- Mn2GeC (P6_3/mmc, hexagonal): r²SCAN Ge quadrupolar coupling constant CQ (absolute value) 70.0 MHz, highest-frequency Ge NQR line 11.7 MHz, EFG Vzz (C) 0.50 ×10²¹ V/m², asymmetry parameter of the electric field gradient at C 0.00
- ScZr2Au6 (C2/m): r²SCAN Zr quadrupolar coupling constant CQ (absolute value) 14.2 MHz, highest-frequency Zr NQR line 4.20 MHz
- C12H12N2O2 (C2/c, monoclinic): r2SCAN+rVV10 N quadrupolar coupling constant CQ (absolute value) 1.67 MHz, highest-frequency N NQR line 1.38 MHz
- KInZrCl6 (P-31c): r2SCAN+rVV10 In quadrupolar coupling constant CQ (absolute value) 39.0 MHz, highest-frequency In NQR line 6.50 MHz, EFG Vzz (Zr) 0.57 ×10²¹ V/m², asymmetry parameter of the electric field gradient at Zr 0.00, Zr quadrupolar coupling constant CQ (absolute value) 2.42 MHz, highest-frequency Zr NQR line 0.727 MHz